Calculated properties

According to r2SCAN+rVV10, LaCa3Te4 (I4/mmm) has an intensity reflection coefficient at 450 nm of 23 %, an intensity reflection coefficient at 550 nm of 17 %, an intensity reflection coefficient at 633 nm of 13 % and an intensity reflection coefficient at 650 nm of 12 %. At the r2SCAN+rVV10 level, Re2O3Cl7 (P21/c) shows an avg. Bader charge (Re) of 2.49 e, an avg. Bader charge (O) of -0.71 e and an avg. Bader charge (Cl) of -0.41 e. According to r2SCAN+rVV10, Ba2HOBr (Cmme) has a number of 5p electrons per barium atom in filled states of 6.0, a centroid of the occupied Ba 5p PDOS (E_VBM = 0) of -10.92 eV, a number of 2p electrons per oxygen atom in filled states of 5.4, a centroid of the occupied O 2p PDOS (E_VBM = 0) of -0.68 eV, a number of 1s electrons per hydrogen atom in filled states of 1.7 and a centroid of the occupied H 1s PDOS (E_VBM = 0) of -0.57 eV. At the HSE06 level, ordered Sr0.25Ca0.75O (Pm-3m) (remark: the crystal is unstable) shows an energy released on reaction with ice of 1.04 eV per molecule. According to r2SCAN + spin-orbit coupling, Al2CuAgTe4 (I-4) has a depth of the split-off band below the valence-band maximum of 0.52 eV, a valence-band spin splitting of 5 meV, a valence-band linear Rashba/Dresselhaus spin-splitting coefficient of 0.23 eV Å and a CB spin splitting of 0.00 meV. At the PBEsol level, PtRh2Cu (I4/mmm) shows a formation enthalpy of -0.01 eV per atom. At the r2SCAN+U level, PuRhCa2O6 (P2_1/c) shows an energy separation between the spin-up and spin-down valence band maxima of 0.12 eV and a conduction band edge splitting ΔE_c between spin channels of 0.83 eV. At the r2SCAN level, BaSnF6 (R-3) shows a u_rms,∥c(Ba, 298 K) of 0.098 Å, an rms displacement of Ba perpendicular to c at 298 K of 0.100 Å, a u_rms,∥c(Sn, 298 K) of 0.084 Å, an rms displacement of Sn perpendicular to c at 298 K of 0.090 Å, a u_rms,∥c(F, 298 K) of 0.128 Å and an rms displacement of F perpendicular to c at 298 K of 0.124 Å.